DFT results

## PtNi3Pb2Si2 (Pm)
PBE results
cell volume V (8 atoms): 132.7 Å³

## Cd₂SSe (No. 156)
PET-OMat-S (machine-learned potential) results
unit cell volume: 112.0 Å³
number of formula units Z: 1
volume per atom: 28.00 Å³

## CoAg₅Al (No. 107)
PET-OMat-S (machine-learned potential) results
unit cell volume: 230.8 Å³
number of atoms in the cell: 14

## Zr₈NO₂ (No. 164)
r2SCAN results
conventional cell volume: 204.3 Å³
number of formula units Z: 1
volume per atom: 18.57 Å³

## MgFeCrO₄ (No. 74)
r2SCAN+U results
unit cell volume (Z = 4): 296.8 Å³

## NbS₂Cl₂ (No. 12)
optB88-vdW results
unit cell volume: 435.4 Å³
number of formula units Z: 4

## K₂Zn(CO₃)₂ (No. 12)
r2SCAN results
conventional cell volume: 264.2 Å³
number of atoms in the cell: 22

## Na2FeO4 (Fd-3m)
PBE results
unit cell volume: 720.2 Å³
number of formula units Z: 8

## Sr₂CoWO₆ (No. 12)
r2SCAN+U results
cell volume (20 atoms): 250.0 Å³

## BaSrZrSnO6 (I4/mmm)
PBEsol results
cell volume: 561.0 Å³
number of formula units Z: 4

## ordered Ga₀.₅Al₀.₅N (No. 26)
PBEsol results
volume of the unit cell (8 atoms): 87.33 Å³

## TiTaNbCo9 (P4mm)
MS2 results
unit cell volume (Z = 1): 137.1 Å³

## BaLaPd₂Sb₂ (No. 164)
r2SCAN+rVV10 results
volume of the unit cell: 164.9 Å³
number of atoms in the cell: 6

## Sr₃MgO (No. 221)
r2SCAN+rVV10 results
unit-cell volume (Z = 1): 147.3 Å³
volume per atom: 29.47 Å³

## CoCuSn2 (Pnnm)
PBE results
conventional cell volume: 144.2 Å³
number of atoms in the cell: 8

## Sc3AlN4 (Pm-3m)
PET-OMat-S (machine-learned potential) results
unit cell volume: 87.36 Å³
number of atoms in the cell: 8
volume per atom: 10.92 Å³

## CaZnCN (No. 129)
vdW-DF3-opt2 results
cell volume V (8 atoms): 98.09 Å³

## TaTiV2Si8 (C222)
r2SCAN results
cell volume V (24 atoms): 321.7 Å³

## Sr2NiH4 (I4/mmm)
SCAN+rVV10 results
unit-cell volume: 196.6 Å³
number of formula units Z: 2
volume per atom: 14.04 Å³

## C₁₃H₁₇BCl₂N₂ (No. 9)
r2SCAN+rVV10 results
unit cell volume (Z = 4): 1354 Å³
volume per atom: 9.670 Å³

## Sn (Ia-3)
WC results
unit cell volume: 511.4 Å³
number of atoms in the cell: 16

## FeCo₂Ni₃Pt₃ (No. 47)
r2SCAN results
unit cell volume (36 atoms): 452.5 Å³

## RbMoPO₅Cl (No. 129)
MACE-MPA-0 (machine-learned potential) results
conventional cell volume (18 atoms): 330.2 Å³

## cubic ScPb₂TaO₆ (No. 225)
PBEsol results
unit-cell volume: 533.3 Å³
number of formula units Z: 4

## GeSc2Te4 (Cmme)
PBEsol results
cell volume V (Z = 4): 782.9 Å³

## Sr₂AgO₄ (No. 139)
PBE results
unit cell volume: 209.3 Å³
number of formula units Z: 2

## MnNi₂ (No. 12)
MEAM (force field) results
conventional cell volume (6 atoms): 68.65 Å³

## V₆GaRh (No. 200)
r2SCAN results
unit-cell volume: 107.3 Å³
number of formula units Z: 1
volume per atom: 13.41 Å³

## Ru₄Al₃Si (No. 47)
SCAN+rVV10 results
unit-cell volume: 101.9 Å³
number of atoms in the cell: 8
volume per atom: 12.74 Å³

## Cs₂ZnS₂ (No. 72)
SevenNet-l3i5 (machine-learned potential) results
unit cell volume (20 atoms): 668.4 Å³

## PdIn₂SiSe₆ (No. 13)
r2SCAN+rVV10 results
unit cell volume (20 atoms): 516.6 Å³

## RbOsCl₆ (No. 148)
r2SCANh results
cell volume (hexagonal axes): 657.6 Å³
number of atoms in the cell: 24